Simulation summary

Ca2Ni7GaP3 (space group I-4m2) by DFT (r2SCAN) -> elastic tensor component C11 240 GPa, elastic tensor component C12 55.2 GPa, elastic tensor component C13 117 GPa, elastic tensor component C33 217 GPa, elastic tensor component C44 77.6 GPa, elastic tensor component C66 30.6 GPa
Zn5Al4S11 (space group P1) by DFT (r2SCAN) -> volume 21 Å³/atom
Zn2SnGeAs4 (space group I-4), T = 600 K by DFT (r2SCAN) -> frequency ω at which the normalized cumulative κL reaches 50% 42 cm-1, frequency ω at which the normalized cumulative κL reaches 90% 103 cm-1
Nb2Co3Ga (space group P6_3/mmc) by DFT (r2SCAN) -> average formation energy E_f for a vacancy set 2.30 eV
Mn2Ni (space group Pnma) by DFT (r2SCAN) -> B0 114 GPa
Cd(0001) on Na2O(111) (antifluorite structure) by r2SCAN+rVV10 -> film–substrate separation 2.75 Å
CeSiO (space group R-3m), (10-14) face by RPBE -> DFT-RPBE adsorption energy E_ads of N -0.43 eV
Ba2Pr7P6 (space group R-3m) by r2SCAN+rVV10 -> volume 32 Å³/atom
Ga2Te5 (space group I4/m) by r2SCAN and r2SCAN+rVV10 -> electronic part of the relative permittivity (εel) 13.1, ionic part of the relative permittivity 8.82, RI 3.61, Δn 0.643, optical reflectivity at photon energies below Eg 0.321, αel 42.1 Å³ per formula unit
ScSbSe3 (space group P2_1/m), Ni_Sc by r2SCAN+rVV10 with HSE06 band edges (remark: further charges may be stable) -> E_ZPL (hole capture, initial charge -3) 0.59 eV, classical energy barrier for hole capture by multiphonon emission at charge -3 0.04 eV
β-potassium hexafluoroaluminate by hybrid DFT (HSE06) -> computed Eg^dir 8.67 eV
Tl3ThF7 (space group Cm) by hybrid DFT (HSE06) -> computed Eg^dir 5.40 eV, computed fundamental gap including spin–orbit effects 5.02 eV, computed smallest direct gap including spin–orbit coupling (SOC) 5.23 eV
MgNi2O3(O2) (space group Cmcm) by hybrid DFT (HSE06) -> size of the largest magnetic moment inside any nickel atomic sphere 1.40 μ_B, size of the largest magnetic moment inside any oxygen atomic sphere 0.37 μ_B
KErO2 (space group R-3m), Co on Er's site by r2SCAN with HSE06 band edges (remark: further charges may be stable) -> number of unpaired electrons outside 4f shells in charge state +3 3, number of unpaired electrons outside 4f shells in charge state +2 2, number of unpaired electrons outside 4f shells in charge state 0 4, number of unpaired electrons outside 4f shells in charge state -1 3, number of unpaired electrons outside 4f shells in charge state -2 2
La2YPt2 (space group P4/mbm) by DFT (r2SCAN) -> bare Drude plasma energy 2.83 eV, lowest bare plasma energy over all polarisations 2.78 eV, lowest bulk plasmon energy 11.25 eV, plasmonic quality factor −ε1/ε2 at 633 nm 0.48, total solar absorptance of an opaque surface 41 %, VLT (10 nm film) 37 %
Ba7Pt(BO3)6 (space group R-3) by DFT (r2SCAN) -> Ba c-axis RMS displacement at 298 K 0.096 Å, √⟨u_⊥c²⟩ of Ba at 298 K 0.099 Å, Pt c-axis RMS displacement at 298 K 0.061 Å, √⟨u_⊥c²⟩ of Pt at 298 K 0.071 Å, B c-axis RMS displacement at 298 K 0.084 Å, √⟨u_⊥c²⟩ of B at 298 K 0.089 Å
BaSrZn4 (space group Immm) by DFT (r2SCAN) -> volume 27 Å³/atom
Rb2PbCl4 (space group Pbam) by r2SCAN+rVV10 -> NN Pb–Cl separation 2.84 Å, NN Rb–Cl separation 3.21 Å
ZnCN2 (zinc cyanamide) (space group I-42d), Zn 2p photoelectron line, reference: zinc, in space group 194 by DFT (r2SCAN) -> electron binding energy with the valence band edge Ev taken as zero 1020.51 eV, core-level binding energy shift -1.29 eV, core-level shift excluding final-state screening -3.19 eV, final-state relaxation component of ΔBE 1.90 eV
Mo2CuRh (space group P4/mmm) by hybrid DFT (HSE06) (remark: doubtful: it includes the strain energy of another functional's geometry) -> ΔHf 0.1 eV/atom
C4H6N4O3S2 (space group P-1) by r2SCAN+rVV10 -> electron density-of-states effective mass 3.5 m₀, effective density of states in the conduction band at room temperature 1.7e+20 cm⁻³, energy separation to the next conduction band 0.16 eV, hole effective mass mp* 12 m₀, mh* (DOS) 9.5 m₀, valence-band effective DOS at room temperature 7.3e+20 cm⁻³
CaNi5Si2 (space group Immm) by DFT (r2SCAN) -> elastic tensor component C44 51.5 GPa, elastic tensor component C55 110 GPa, elastic tensor component C66 81.2 GPa
COTe (space group R3m), uniaxially strained by -1% along [11-20] by HSE06+BSE -> ground-state direct-exciton binding energy 2.777 eV, E_opt (first bright exciton) 3.306 eV
Ca2UHfN4 (space group P2/m) by DFT (r2SCAN) -> per-atom electron population of the occupied U(6d) states 1.9, DOS-weighted average of E − EF over occupied U 6d states -4.39 eV, per-atom electron population of the occupied U(5f) states 2.8, DOS-weighted average of E − EF over occupied U 5f states -1.74 eV, per-atom electron population of the occupied Hf(5d) states 2.0, DOS-weighted average of E − EF over occupied Hf 5d states -4.18 eV
Hf2Zr3Se7Te3 (space group Cm) by PET-OMat-S (machine-learned potential) (remark: doubtful: it includes the strain energy of another functional's geometry) -> ΔHf -1.2 eV/atom
LiYb2F7 (space group Cmm2) by DFT (r2SCAN) -> convex hull distance ΔE_hull 70 meV per atom, cohesive energy (E_coh) 5.06 eV/atom, mass density 5.04 g/cm³, formation energy with SOC -3.905 eV/atom
Ag3SbTe4 (space group Pmn2_1) by r2SCAN+rVV10 -> RMS atomic displacement (Te, a axis, 298 K) 0.172 Å, b-axis RMS displacement of Te at 298 K 0.172 Å, Te c-axis RMS displacement at 298 K 0.154 Å
TaGeSi (space group P4/nmm) by DFT (r2SCAN) -> optical absorption per unit volume of a small spherical particle in water between 400 and 700 nm 7.2 μm²/μm³, optical absorption per unit volume of a small spherical particle in water between 700 and 1350 nm 7.1 μm²/μm³
FePO4 (ferric phosphate) (space group C222_1), Co_Fe, 1 in every 4 substituted by DD-RSH-CAM (remark: not the ground state) -> computed largest gap near EF 6.486 eV, computed HOMO-LUMO energy gap ΔEHL 6.486 eV, M_tot per cell 19 μ_B, maximum local spin moment 4.319 μ_B
Sn2CSi5 (space group Cmm2) by DFT (PBEsol) -> lowest q = 0 optical phonon frequency ν_opt (minus sign if imaginary) 72.45 cm-1
Co2NiCu (space group P4mm) by DFT (r2SCAN) -> optical reflectivity R at 450 nm 60 %, optical reflectivity R at 550 nm 62 %, optical reflectivity R at 633 nm 69 %, optical reflectivity R at 650 nm 71 %
RbCdGaBr6 (space group P312) by DFT (PBEsol) -> shear modulus (VRH average) 5.60 GPa, Hill-averaged Young's modulus 14.93 GPa, elastic modulus C11 30.81 GPa, elastic modulus C12 16.21 GPa, elastic modulus C13 10.00 GPa